compound  space group  functional  result
monoclinic C₁₄H₁₀F₂N₂  P2₁/c, #14  r2SCAN+rVV10  dE_g/dP -126 meV/GPa; computed change in band gap per unit volumetric strain 1.55 eV; computed V(∂E_g^dir/∂V) 1.55 eV; hydrostatic bulk modulus 12.2 GPa
tetragonal Rb₂Na₄Co₂O₅  P4₂/mnm, #136  r2SCAN+U  dE_g/dP 84.4 meV/GPa; computed change in band gap per unit volumetric strain -3.95 eV; computed V(∂E_g^dir/∂V) -3.93 eV; d ln M/d ln V 0.08; hydrostatic bulk modulus 46.9 GPa
KNaThF6  P-3  r2SCAN meta-GGA  dE_g/dP 19.2 meV/GPa; computed change in band gap per unit volumetric strain -0.86 eV; computed V(∂E_g^dir/∂V) -0.61 eV; hydrostatic bulk modulus 45.0 GPa
triclinic BaLaMnNbO₆  P1, #1  r2SCAN+U  dE_g/dP -43.3 meV/GPa; computed change in band gap per unit volumetric strain 5.91 eV; computed V(∂E_g^dir/∂V) 6.03 eV; d ln M/d ln V 0.09; hydrostatic bulk modulus 137 GPa
hexagonal BaCa₂In₆O₁₂  P-6, #174  r2SCAN meta-GGA  dE_g/dP 37.8 meV/GPa; computed change in band gap per unit volumetric strain -5.65 eV; computed V(∂E_g^dir/∂V) -5.47 eV; hydrostatic bulk modulus 149 GPa
Rb4Ge3B6O17  Cc  r2SCAN meta-GGA  dE_g/dP 82.4 meV/GPa; computed change in band gap per unit volumetric strain -3.51 eV; computed V(∂E_g^dir/∂V) -3.45 eV; hydrostatic bulk modulus 42.6 GPa
triclinic CuMg₂IrO₆  P1, #1  r2SCAN meta-GGA  dE_g/dP -17.9 meV/GPa; computed change in band gap per unit volumetric strain 2.62 eV; computed V(∂E_g^dir/∂V) 3.29 eV; d ln M/d ln V 0.68; hydrostatic bulk modulus 147 GPa
Sr3ZnPdO6  R-3c  r2SCAN meta-GGA  dE_g/dP 9.4 meV/GPa; computed change in band gap per unit volumetric strain -1.13 eV; computed V(∂E_g^dir/∂V) -1.39 eV; hydrostatic bulk modulus 120 GPa